crystal; symmetry; method; result
Cd₅Se₂Te₃; R3m, no. 160; Stillinger-Weber (force field); "conventional cell volume (hexagonal axes) 941.0 Å³; number of atoms in the cell 30"
ZnCd₂S₂Se; P1, no. 1; PET-OMAD-S (machine-learned potential); unit-cell volume (12 atoms) 254.0 Å³
SiC; P3m1, no. 156; GFN1-xTB (tight binding); "volume of the unit cell 69.25 Å³; number of atoms in the cell 6; volume per atom 11.54 Å³"
W₅Sn; Cmmm, no. 65; r²SCAN; cell volume V (12 atoms) 198.7 Å³
Sr₂Cu₃O₅; Cmmm, no. 65; r2SCAN+U; "unit cell volume 263.8 Å³; number of atoms in the cell 20"
LaScP; I4/mmm; PET-OMAD-S (machine-learned potential); "conventional cell volume 270.4 Å³; number of atoms in the cell 12"
Ca₄PuZr₃N₈; R3̄m, no. 166; r²SCAN; "unit-cell volume (hexagonal axes) 657.6 Å³; number of formula units Z 3"
In₂SiSe₄; I222, no. 23; r2SCAN+rVV10; "cell volume V 402.8 Å³; number of atoms in the cell 14"
V₂CO; R3m, no. 160; PET-OMAD-S (machine-learned potential); volume of the unit cell (hexagonal axes, 12 atoms) 105.3 Å³
HfZrGe₂O₈; Imm2, no. 44; GGA-PBEsol; "unit cell volume 265.7 Å³; number of formula units Z 2; volume per atom 11.07 Å³"
TlInSi2Se6; P1; r2SCAN+rVV10; "unit cell volume (10 atoms) 271.4 Å³; volume per atom 27.14 Å³"
orthorhombic Y2TiO5; Pnma; r²SCAN; "volume of the conventional unit cell 428.5 Å³; number of formula units Z 4"
TiFePt2; I4/mmm; r²SCAN; "volume of the conventional unit cell 115.5 Å³; number of atoms in the cell 8; volume per atom 14.44 Å³"
Ca2NF; Fd-3m; GGA-PBEsol; "cell volume (Z = 16) 962.6 Å³; volume per atom 15.04 Å³"
Na2CdSnS4; C2; r2SCAN+D4; "unit cell volume (16 atoms) 437.8 Å³; volume per atom 27.36 Å³"
Sc2MgZrAs4; I4/mmm; r²SCAN; "volume of the conventional unit cell 330.7 Å³; number of atoms in the cell 16"